* Ni4CoAl5 (space group P4/mmm): SevenNet-0 (machine-learned potential) cell volume V 119.4 Å³, number of formula units Z 1
* CdZnSb2 (space group Pca2_1): r2SCAN+rVV10 cell volume 422.4 Å³, number of formula units Z 4
* clinopyroxene magnesium metagermanate: rigid-ion Morse (force field) volume of the conventional unit cell 464.3 Å³, number of atoms in the cell 40
* Ir3RhCo6 (space group P3m1): GGA-PBEsol volume of the conventional unit cell 120.8 Å³, number of formula units Z 1, volume per atom 12.08 Å³
* K2NaMoF6 (space group I4/m): GGA-PBE unit cell volume 321.0 Å³, number of formula units Z 2
* ThAl4 (space group Imma): r²SCAN unit cell volume (Z = 4) 405.4 Å³
* LaScMg6 (space group P4/mmm): r²SCAN unit-cell volume 196.3 Å³, number of formula units Z 1
* NaPbBiTe3 (space group Cm): r²SCAN unit cell volume (Z = 2) 406.2 Å³, volume per atom 33.85 Å³
* LiAgNb2O6 (space group R3): r2SCAN+rVV10 cell volume V (hexagonal axes, 30 atoms) 345.0 Å³
* W2V5N7 (space group P-6m2): PET-OMat-S (machine-learned potential) unit cell volume (Z = 1) 128.3 Å³
* Fe64RhSi63 (space group Pm-3m): r²SCAN unit cell volume 1303 Å³, number of atoms in the cell 128
* HfTi2N3 (space group I4/mmm): GGA-PBE unit cell volume (12 atoms) 125.4 Å³
* Ni6IrCu (space group Fm-3m): r²SCAN cell volume (Z = 4) 359.0 Å³, volume per atom 11.22 Å³
* ZnSi2Bi2 (space group I41/amd): r2SCAN+rVV10 unit-cell volume (20 atoms) 553.4 Å³, volume per atom 27.67 Å³
* KNa2Au3SbP (space group R3m): PET-OMAD-S (machine-learned potential) unit cell volume (hexagonal axes, 24 atoms) 581.7 Å³
* Y6In2O (space group Fm-3m): GGA-PBEsol unit cell volume 874.1 Å³, number of atoms in the cell 36, volume per atom 24.28 Å³
* CsTlCl3 (space group Fm-3m): PET-OMAD-S (machine-learned potential) volume of the unit cell (Z = 8) 1343 Å³
* La2Si (space group Cmcm): GGA-PBEsol unit-cell volume (12 atoms) 348.4 Å³, volume per atom 29.03 Å³
* HfSn2GeO8 (space group Cmmm): PET-OMAD-S (machine-learned potential) cell volume V 276.5 Å³, number of formula units Z 2
* CaBe5P4 (space group P-3m1): r²SCAN volume of the unit cell (Z = 1) 141.0 Å³, volume per atom 14.10 Å³
* Co2Ni2SiGe (space group P3m1): GGA-PBE unit cell volume 67.69 Å³, number of formula units Z 1
* Hf3TaN (space group Pm-3m): SOGGA volume of the conventional unit cell (5 atoms) 84.71 Å³
* Hf3ZrMo6Cr2 (space group R3m): BEEF-vdW unit-cell volume (hexagonal axes) 626.9 Å³, number of formula units Z 3
* ScGeSbTe4 (space group Cmme): MS2 unit-cell volume (Z = 4) 831.5 Å³
* Cs2AgYCl6 (space group Fm-3m): r2SCAN+rVV10 conventional cell volume 1199 Å³, number of atoms in the cell 40
* L12 ThRh3: GGA-PBE conventional cell volume 70.40 Å³, number of formula units Z 1, volume per atom 17.60 Å³
* CaZn4Al8 (space group I4/mmm): GGA-PBE cell volume V 452.9 Å³, number of atoms in the cell 26, volume per atom 17.42 Å³
* La2MnO4 (space group P4_2/ncm): PBE+U unit cell volume (Z = 4) 420.8 Å³
* Zr2TiNbGe2 (space group P-4m2): rev-vdW-DF2 unit cell volume 110.6 Å³, number of formula units Z 1, volume per atom 18.43 Å³
* HfNiGe2 (space group P21/m): GGA-PBEsol unit cell volume (8 atoms) 124.0 Å³
* CuAsTe (space group Pnma): r²SCAN volume of the unit cell 296.5 Å³, number of atoms in the cell 12
* MgCu2SiSeTe3 (space group Cm): MACE-MPA-0 (machine-learned potential) cell volume V 432.5 Å³, number of formula units Z 2